DFT-r2SCAN gives SrCdB₂O₅ in C2/c a frequency of the highest phonon mode of 1453 cm⁻¹, a highest long-wavelength LO phonon frequency ω_LO of 1441 cm⁻¹, a mean phonon frequency of 498 cm⁻¹, a Debye temp. (from avg. phonon frequency) of 955 K, a width of the largest phonon bandgap of 162 cm⁻¹ and a zero-point vibrational energy of 92.6 meV per atom. DFT-r2SCAN predicts that Mg₂PdO₄ in Cmmm has a frequency of the highest phonon mode of 681 cm⁻¹, a highest long-wavelength LO phonon frequency ω_LO of 681 cm⁻¹, a mean phonon frequency of 399 cm⁻¹, a Debye temp. (from avg. phonon frequency) of 766 K, a width of the largest phonon bandgap of 0 cm⁻¹ and a zero-point vibrational energy of 74.3 meV per atom. DFT-r2SCAN gives Mg₆Sn₂Si in Immm (remark: may be too low, without LO-TO splitting) a frequency of the highest phonon mode of 320 cm⁻¹. r²SCAN+U gives SrCo3(CO3)4 in R3 a frequency of the highest phonon mode of 1597 cm⁻¹, a highest long-wavelength LO phonon frequency ω_LO of 1594 cm⁻¹, a mean phonon frequency of 549 cm⁻¹, a Debye temp. (from avg. phonon frequency) of 1053 K, a width of the largest phonon bandgap of 295 cm⁻¹ and a zero-point vibrational energy of 102.1 meV per atom. DFT-r2SCAN gives LiVO₂(TeO₃) in P2₁2₁2₁ a frequency of the highest phonon mode of 962 cm⁻¹, a highest long-wavelength LO phonon frequency ω_LO of 962 cm⁻¹, a mean phonon frequency of 381 cm⁻¹, a Debye temp. (from avg. phonon frequency) of 732 K, a width of the largest phonon bandgap of 70 cm⁻¹ and a zero-point vibrational energy of 70.9 meV per atom. r²SCAN+rVV10 predicts that C₆H₈KN₅O₂ in C2/c has a frequency of the highest phonon mode of 3411 cm⁻¹, a highest long-wavelength LO phonon frequency ω_LO of 3411 cm⁻¹, a mean phonon frequency of 1045 cm⁻¹, a Debye temp. (from avg. phonon frequency) of 2004 K, a width of the largest phonon bandgap of 1425 cm⁻¹ and a zero-point vibrational energy of 194.3 meV per atom. DFT-r2SCAN predicts that ThWO₄(TeO₃) in P2₁/c has a frequency of the highest phonon mode of 992 cm⁻¹, a highest long-wavelength LO phonon frequency ω_LO of 919 cm⁻¹, a mean phonon frequency of 359 cm⁻¹, a Debye temp. (from avg. phonon frequency) of 688 K, a width of the largest phonon bandgap of 36 cm⁻¹ and a zero-point vibrational energy of 66.7 meV per atom. DFT-r2SCAN predicts that Lu₂O₂(O₂) in C2/m has a frequency of the highest phonon mode of 914 cm⁻¹, a mean phonon frequency of 342 cm⁻¹, a Debye temp. (from avg. phonon frequency) of 656 K, a width of the largest phonon bandgap of 306 cm⁻¹, a zero-point vibrational energy of 63.6 meV per atom and a mass-specific isochoric heat capacity at 298 K of 0.283 J/(g K). r²SCAN+rVV10 predicts that Cs2RbPaSe4 in P2/m has a frequency of the highest phonon mode of 242 cm⁻¹, a highest long-wavelength LO phonon frequency ω_LO of 242 cm⁻¹, a mean phonon frequency of 98 cm⁻¹, a Debye temp. (from avg. phonon frequency) of 188 K, a width of the largest phonon bandgap of 0 cm⁻¹ and a zero-point vibrational energy of 18.3 meV per atom. r²SCAN+rVV10 gives ordered Bi₂Se₀.₅S₂.₅ in C2/m a frequency of the highest phonon mode of 293 cm⁻¹ and a highest long-wavelength LO phonon frequency ω_LO of 287 cm⁻¹. DFT-r2SCAN gives InGa2N3 in Cc a frequency of the highest phonon mode of 699 cm⁻¹, a highest long-wavelength LO phonon frequency ω_LO of 699 cm⁻¹, a mean phonon frequency of 389 cm⁻¹, a Debye temp. (from avg. phonon frequency) of 746 K, a width of the largest phonon bandgap of 191 cm⁻¹ and a zero-point vibrational energy of 72.3 meV per atom. DFT-r2SCAN gives Ca₂GaIrO₆ in P2₁/c (remark: may be too low, without LO-TO splitting) a frequency of the highest phonon mode of 755 cm⁻¹. DFT-r2SCAN gives Cu2BeSnS4 in I-42m a frequency of the highest phonon mode of 558 cm⁻¹, a highest long-wavelength LO phonon frequency ω_LO of 557 cm⁻¹, a mean phonon frequency of 240 cm⁻¹, a Debye temp. (from avg. phonon frequency) of 461 K, a width of the largest phonon bandgap of 103 cm⁻¹ and a zero-point vibrational energy of 44.7 meV per atom. DFT-r2SCAN gives BiTiSbO6 in P-31c a frequency of the highest phonon mode of 705 cm⁻¹, a highest long-wavelength LO phonon frequency ω_LO of 705 cm⁻¹, a mean phonon frequency of 354 cm⁻¹, a Debye temp. (from avg. phonon frequency) of 678 K, a width of the largest phonon bandgap of 0 cm⁻¹ and a zero-point vibrational energy of 65.8 meV per atom. r²SCAN+rVV10 predicts that IrTe₆Br₃ in R-3c has a frequency of the highest phonon mode of 185 cm⁻¹, a highest long-wavelength LO phonon frequency ω_LO of 185 cm⁻¹, a mean phonon frequency of 111 cm⁻¹, a Debye temp. (from avg. phonon frequency) of 213 K, a width of the largest phonon bandgap of 0 cm⁻¹ and a zero-point vibrational energy of 20.7 meV per atom. DFT-r2SCAN gives Y3ScO6 in Ia-3 a frequency of the highest phonon mode of 634 cm⁻¹, a highest long-wavelength LO phonon frequency ω_LO of 634 cm⁻¹, a mean phonon frequency of 331 cm⁻¹, a Debye temp. (from avg. phonon frequency) of 636 K, a width of the largest phonon bandgap of 25 cm⁻¹ and a zero-point vibrational energy of 61.6 meV per atom.